Simulation summary

Rb₅Ce₂Br₁₂ (C2/m) / r²SCAN+U / μ_0M_s: 0.016 T / spin polarization P at the Fermi energy: 100 %